hybrid DFT (HSE06) run on C12H12Br2CdN2 in C2/c, no. 15 finished: computed smallest valence-to-conduction band separation at the same k-point = 3.77 eV, computed Eg (with SOC) = 3.68 eV
hybrid DFT (HSE06) run on K2TlBr3 in Immm finished: computed smallest valence-to-conduction band separation at the same k-point = 4.47 eV, computed Eg (with SOC) = 3.97 eV, computed smallest same-k valence-to-conduction gap with SOC = 4.00 eV